{"formula": "AlGeS", "sg": "No. 166", "xc": "r²SCAN+rVV10", "computed logarithmic volume derivative of the minimum direct bandgap [eV]": -2.10, "inverse volume compressibility [GPa]": 35.6}
{"formula": "Ba2GaHP4O14", "sg": "No. 2", "xc": "DFT-r2SCAN", "shear modulus of elasticity [GPa]": 32.8, "elastic modulus [GPa]": 84.5, "Poisson's ratio ν": 0.29, "crystallographic density Dx [g cm⁻³]": 4.14, "inverse volume compressibility [GPa]": 62.3, "universal anisotropy factor AU": 1.7}
{"formula": "Y4Ag3Zn", "sg": "No. 123", "xc": "DFT-r2SCAN", "bulk modulus B [GPa]": 70}
{"formula": "Sr2PtZn3", "sg": "No. 166", "xc": "DFT-r2SCAN", "volume [Å³/atom]": 21.1}
{"formula": "Mg4FeO5", "sg": "No. 2", "xc": "r²SCAN+U", "average vibrational frequency of the magnesium atoms [cm⁻¹]": 342, "average vibrational frequency of the iron atoms [cm⁻¹]": 219, "average vibrational frequency of the oxygen atoms [cm⁻¹]": 433}
{"formula": "Mn2Fe3Pd2Ni3", "sg": "No. 123", "xc": "DFT-PBEsol", "magnetization M [Bohr magnetons per atom]": 1.79}
{"formula": "Hf2PdGa", "sg": "No. 123", "xc": "DFT-r2SCAN", "optical dielectric constant (real part, 633 nm)": -0.18, "imaginary part of the dielectric function at 633 nm": 19}
{"formula": "La3CuSiS7", "sg": "No. 173", "case": "T = 600 K", "xc": "DFT-r2SCAN", "median mean free path of heat-carrying phonons [nm]": 24, "median group speed of heat-conducting phonon modes [km s⁻¹]": 2.5, "median heat-carrier lifetime [ps]": 8.7}
{"formula": "Rb4LaCe3S8", "sg": "No. 166", "xc": "r²SCAN+rVV10", "magnetization [T]": 0.073}
{"formula": "InAl11O17", "sg": "No. 194", "case": "conduction-band electrons", "xc": "HSE06 + spin-orbit coupling", "thermopower at 300 K for a doping level of 1e+18 cm⁻³ [μV/K]": -656, "thermopower at 300 K for a doping level of 1e+19 cm⁻³ [μV/K]": -458, "thermopower at 300 K for a doping level of 1e+20 cm⁻³ [μV/K]": -260, "thermopower at 300 K for a doping level of 1e+21 cm⁻³ [μV/K]": -70}
{"formula": "ordered Sc0.125Al0.875N", "sg": "No. 8", "case": "V_{Al}, Wyck. 2a, frac. coords. 0.51 0 0.01", "xc": "r²SCAN with HSE06 band edges", "remark": "further charges may be stable", "emission FWHM at 300 K for electron capture in charge state -2 [eV]": 0.59}
{"formula": "KCuAm2S4", "sg": "Cmcm", "xc": "DFT-r2SCAN", "avg. Bader vol. (K) [Å^3]": 20.9, "avg. Bader vol. (Cu) [Å^3]": 13.4, "avg. Bader vol. (Am) [Å^3]": 20.2, "avg. Bader vol. (S) [Å^3]": 29.1}